Computed values

formula  space group  theory  result
LaRu2P2  Fmmm  HSE06  unit cell volume (Z = 4) 345.9 Å³; volume per atom 17.30 Å³
TaCuGeSi  P4/nmm  HSEsol  unit cell volume 113.4 Å³; number of atoms in the cell 8
NaLi3Ca4Tl4Sn4  P-43m  PET-MAD-S 1.6 (machine-learned potential)  unit cell volume (16 atoms) 411.2 Å³
AgSbVO<sub>4</sub>  P4<sub>3</sub>22  PBE+U  unit cell volume 387.8 Å³; number of formula units Z 4